r2SCAN+rVV10 predicts that In2TeSe2 in R3m has a unit cell volume (hexagonal axes) of 437.4 Å³, a number of formula units Z of 3 and a volume per atom of 29.16 Å³. PBEsol gives Mo a unit cell volume (2 atoms) of 30.60 Å³. r2SCAN+D4 predicts that NbOBr2 in P-1 has a volume of the conventional unit cell of 186.2 Å³, a number of atoms in the cell of 8 and a volume per atom of 23.27 Å³. optB88-vdW gives corundum-type V2O3 in R-3c a cell volume V (hexagonal axes, Z = 6) of 294.3 Å³. PBE predicts that Ir2Be in I4/mcm has a unit-cell volume of 147.1 Å³, a number of formula units Z of 4 and a volume per atom of 12.26 Å³. r2SCAN+rVV10 gives Lu2Cd3Sn3 in R-3m a cell volume (hexagonal axes, Z = 3) of 550.6 Å³. r2SCAN gives CaPtZn in Cmcm a cell volume (Z = 4) of 237.4 Å³ and a volume per atom of 19.78 Å³. PBEsol predicts that Mg4PdCu in I422 has a cell volume V of 217.7 Å³, a number of formula units Z of 2 and a volume per atom of 18.14 Å³.